Calculated properties

monoclinic BeCd₃Te₃S (Cm) by PET-MAD-S 1.6 (machine-learned potential) → lowest optical phonon at the zone centre (negative if imaginary) 47.12 cm⁻¹
orthorhombic Hf₂Mo₂CN₂ (Imm2) by PET-OMat-S (machine-learned potential) → lowest optical phonon at the zone centre (negative if imaginary) 101.1 cm⁻¹
monoclinic Ti₂Ta₂C₃ (C2/m) by r2SCAN → lowest optical phonon at the zone centre (negative if imaginary) 139.8 cm⁻¹
rhombohedral Hg₇Se₆Te (R3m), 1.5 GPa by PBEsol → lowest optical phonon at the zone centre (negative if imaginary) 12.18 cm⁻¹
HfNb5 (C2/m) by r2SCAN → lowest optical phonon at the zone centre (negative if imaginary) 93.04 cm⁻¹
rhombohedral Cd₂Sc₂O₅ (R3m) by r2SCAN → lowest optical phonon at the zone centre (negative if imaginary) 42.29 cm⁻¹
cubic BaSi₂ (P4₃32), +2% (111) biaxial strain, out-of-plane dimension fixed by HSE06 → lowest optical phonon at the zone centre (negative if imaginary) 51.97 cm⁻¹
hexagonal InBiO₂ (P6₃/mmc) by r2SCAN → lowest optical phonon at the zone centre (negative if imaginary) 35.71 cm⁻¹
B19 MoRh by HSE06 → lowest optical phonon at the zone centre (negative if imaginary) -89.82 cm⁻¹
cubic ZrFeRhGa (F-43m), (001) in-plane biaxial strain of -0.75% by r2SCAN → lowest optical phonon at the zone centre (negative if imaginary) 189.7 cm⁻¹
hexagonal Mg₂LaZnP₃ (P6₃/mmc) by PBEsol → lowest optical phonon at the zone centre (negative if imaginary) 30.63 cm⁻¹
rhombohedral AcGaF₆ (R-3m), 4 GPa by PBEsol → lowest optical phonon at the zone centre (negative if imaginary) -76.78 cm⁻¹